{"compound": "Pt₁₁Al₅", "space_group": "#10", "method": "r²SCAN", "remark": "metallic, and in good metals electrons carry most of the heat", "B/G": 2.46, "longitudinal sound velocity v_L [km/s]": 4.71, "transverse elastic wave velocity v_t [km/s]": 2.42, "v_m [km/s]": 2.71, "Debye temperature T_D [K]": 330, "minimum lattice thermal conductivity [W/(m K)]": 0.89}
{"compound": "Ca₃Zn₄P₂", "space_group": "#189", "method": "r²SCAN", "remark": "metallic, and in good metals electrons carry most of the heat", "B/G": 1.78, "longitudinal sound velocity v_L [km/s]": 4.96, "transverse elastic wave velocity v_t [km/s]": 2.81, "v_m [km/s]": 3.12, "Debye temperature T_D [K]": 347, "minimum lattice thermal conductivity [W/(m K)]": 0.82}
{"compound": "CaCuO(AsO₄)", "space_group": "#19", "method": "r²SCAN", "B/G": 1.57, "longitudinal sound velocity v_L [km/s]": 5.21, "transverse elastic wave velocity v_t [km/s]": 3.06, "v_m [km/s]": 3.39, "Debye temperature T_D [K]": 435, "minimum lattice thermal conductivity [W/(m K)]": 1.2}
{"compound": "Sr₃Pd₃Al₈", "space_group": "#71", "method": "r²SCAN", "remark": "metallic, and in good metals electrons carry most of the heat", "B/G": 1.32, "longitudinal sound velocity v_L [km/s]": 4.74, "transverse elastic wave velocity v_t [km/s]": 2.91, "v_m [km/s]": 3.21, "Debye temperature T_D [K]": 345, "minimum lattice thermal conductivity [W/(m K)]": 0.76}